## CsTmS2 (R-3m), at 600 K
r²SCAN+rVV10 results
median mean free path of heat-carrying phonons: 13 nm
median group velocity of heat-carrying phonons: 2.0 km s⁻¹
median relaxation time τ of the heat carriers: 5.8 ps

## GaTaO4 (gallium orthotantalate) (Pna2_1), at 300 K
r2SCAN results
median mean free path of heat-carrying phonons: 32 nm
median group velocity of heat-carrying phonons: 2.7 km s⁻¹
median relaxation time τ of the heat carriers: 10 ps

## Cu2MnSnTe2Se2 (C2), at 300 K
r²SCAN+rVV10 results
median mean free path of heat-carrying phonons: 98 nm
median group velocity of heat-carrying phonons: 1.9 km s⁻¹
median relaxation time τ of the heat carriers: 45 ps

## PdSeO3 (palladium(II) selenite) (C2/m), at 600 K
r²SCAN+rVV10 results
median mean free path of heat-carrying phonons: 7.8 nm
median group velocity of heat-carrying phonons: 2.1 km s⁻¹
median relaxation time τ of the heat carriers: 3.1 ps

## In5AgSe8 (P-42m), at 300 K
r²SCAN+rVV10 results
median mean free path of heat-carrying phonons: 22 nm
median group velocity of heat-carrying phonons: 1.4 km s⁻¹
median relaxation time τ of the heat carriers: 15 ps

## spinel magnesium thioindate, at 600 K
r2SCAN results
median mean free path of heat-carrying phonons: 66 nm
median group velocity of heat-carrying phonons: 2.9 km s⁻¹
median relaxation time τ of the heat carriers: 25 ps

## MnLaBa2Se5 (Cmc2_1), at 300 K
r²SCAN+rVV10 results
median mean free path of heat-carrying phonons: 15 nm
median group velocity of heat-carrying phonons: 1.5 km s⁻¹
median relaxation time τ of the heat carriers: 8.4 ps

## spinel CdY2Se4, at 300 K
r²SCAN+rVV10 results
median mean free path of heat-carrying phonons: 99 nm
median group velocity of heat-carrying phonons: 2.0 km s⁻¹
median relaxation time τ of the heat carriers: 51 ps

## Ga2LiKCs4F12 (R-3m), at 300 K
r2SCAN results
median mean free path of heat-carrying phonons: 11 nm
median group velocity of heat-carrying phonons: 1.8 km s⁻¹
median relaxation time τ of the heat carriers: 6.0 ps

## Sr4MnTiO8 (Cmmm), at 300 K
r²SCAN+U results
median mean free path of heat-carrying phonons: 47 nm
median group velocity of heat-carrying phonons: 3.7 km s⁻¹
median relaxation time τ of the heat carriers: 12 ps

## AcCl3 (actinium(III) chloride) (P6_3/m), at 300 K
r²SCAN+rVV10 results
median mean free path of heat-carrying phonons: 30 nm
median group velocity of heat-carrying phonons: 1.8 km s⁻¹
median relaxation time τ of the heat carriers: 13 ps

## Au3Ho3Sb4 (I-43d), at 300 K
r2SCAN results
median mean free path of heat-carrying phonons: 39 nm
median group velocity of heat-carrying phonons: 1.8 km s⁻¹
median relaxation time τ of the heat carriers: 24 ps

## BaSrFe4O8 (P-31m), at 300 K
r²SCAN+U results
median mean free path of heat-carrying phonons: 2.7 nm
median group velocity of heat-carrying phonons: 2.1 km s⁻¹
median relaxation time τ of the heat carriers: 1.4 ps

## CuTiF6 (copper(II) hexafluorotitanate) (P-1), at 300 K
r2SCAN results
median mean free path of heat-carrying phonons: 6.4 nm
median group velocity of heat-carrying phonons: 2.6 km s⁻¹
median relaxation time τ of the heat carriers: 2.4 ps

## TiSr2O3F2 (P4/nmm), at 300 K
r2SCAN results
median mean free path of heat-carrying phonons: 5.0 nm
median group velocity of heat-carrying phonons: 2.8 km s⁻¹
median relaxation time τ of the heat carriers: 2.3 ps

## TaIn2BiO8 (Cmmm), at 300 K
r2SCAN results
median mean free path of heat-carrying phonons: 32 nm
median group velocity of heat-carrying phonons: 2.9 km s⁻¹
median relaxation time τ of the heat carriers: 9.7 ps

## Sr2P2TeO9 (P-1), at 600 K
r2SCAN results
median mean free path of heat-carrying phonons: 5.7 nm
median group velocity of heat-carrying phonons: 2.7 km s⁻¹
median relaxation time τ of the heat carriers: 1.7 ps